According to r²SCAN, tetragonal intermetallic Pd₄Au₅ (No. 139) has a cell volume V of 293.6 Å³ and a number of formula units Z of 2.

At the r²SCAN level, orthorhombic intermetallic Au₂Cu (No. 63) shows a cell volume V (12 atoms) of 188.1 Å³.

According to GGA-PBEsol, MoW5Fe2S8 (P1) has a cell volume V of 256.8 Å³ and a number of atoms in the cell of 16.

At the DFT-LDA level, tetragonal strontium iridium aluminum silicide (SrIrAl₄Si₂) (No. 123) shows a cell volume V of 143.1 Å³ and a number of atoms in the cell of 8.

At the PBE+D3(BJ) level, monoclinic HfVSe₂Te₂ (No. 6) shows a cell volume V of 143.6 Å³ and a number of atoms in the cell of 6.

At the DFT-LDA level, monoclinic In₄Al₃GaS₃Se₅ (No. 6) shows a cell volume V (16 atoms) of 400.7 Å³ and a volume per atom of 25.05 Å³.

At the r2SCAN+U level, triclinic Li₂Mn₃(BO₃)₃ (No. 1) shows a cell volume V of 176.8 Å³ and a number of formula units Z of 1.

At the GGA-PBE level, triclinic intermetallic W₁₂TaMo (No. 2) shows a cell volume V of 227.8 Å³ and a number of formula units Z of 1.

At the r2SCAN+rVV10 level, monoclinic TlTeI₃ (No. 14) shows a cell volume V of 806.0 Å³ and a number of formula units Z of 4.

At the GGA-PBEsol level, rock-salt ZrN (Fm-3m) shows a cell volume V (Z = 4) of 93.82 Å³.

At the GGA-PBE level, hexagonal gallium monophosphide shows a cell volume V of 83.45 Å³, a number of atoms in the cell of 4 and a volume per atom of 20.86 Å³.

At the PBE+D3+SOC level, 4H-cadmium dibromide shows a cell volume V (Z = 2) of 174.8 Å³.

According to r²SCAN, double perovskite CaHe₂ZrF₆ has a cell volume V of 622.5 Å³ and a number of atoms in the cell of 40.

According to PET-OMAD-S (machine-learned potential), tetragonal hafnium zirconium oxide (HfZr₃O₈) (No. 121) has a cell volume V of 264.7 Å³, a number of formula units Z of 2 and a volume per atom of 11.03 Å³.

According to rVV10, 1T-PdSe2 (P-3m1) has a cell volume V (Z = 1) of 63.14 Å³ and a volume per atom of 21.05 Å³.

According to vdW-DF, trigonal HfWS₂Te₂ (No. 156) has a cell volume V of 155.7 Å³, a number of atoms in the cell of 6 and a volume per atom of 25.95 Å³.

At the PET-OMAD-S (machine-learned potential) level, monoclinic Bi₃SbTe₃ (No. 11) shows a cell volume V (14 atoms) of 484.2 Å³.

At the GGA-PBE level, HfFeP (Pnma) shows a cell volume V (Z = 4) of 163.4 Å³.

According to r2SCANh, monoclinic CsKCd₂SPo₂ (No. 8) has a cell volume V (Z = 2) of 523.5 Å³.

At the GGA-PBEsol level, tetragonal tin(IV) oxide (No. 137) shows a cell volume V of 68.44 Å³, a number of formula units Z of 2 and a volume per atom of 11.41 Å³.

According to MACE-MPA-0 (machine-learned potential), cubic barium yttrium tantalate (No. 225) has a cell volume V of 623.6 Å³, a number of formula units Z of 4 and a volume per atom of 15.59 Å³.

According to rev-vdW-DF2, monoclinic BiTeS (No. 12) has a cell volume V (12 atoms) of 369.0 Å³ and a volume per atom of 30.75 Å³.

At the r2SCAN+rVV10 level, Nb3SeI4Br3 (P3m1) shows a cell volume V of 320.0 Å³ and a number of formula units Z of 1.

According to r²SCAN, BaLi2SiTe3Se (Cm) has a cell volume V (16 atoms) of 484.1 Å³ and a volume per atom of 30.25 Å³.